{"compound": "FeCo5Pd2", "space_group": "P3m1", "method": "PBEsol", "conventional cell volume (8 atoms) [Å³]": 93.81}
{"compound": "Cd2MgSeTe2", "space_group": "Cm", "method": "PET-MAD-S 1.6 (machine-learned potential)", "conventional cell volume (12 atoms) [Å³]": 388.2, "volume per atom [Å³]": 32.35}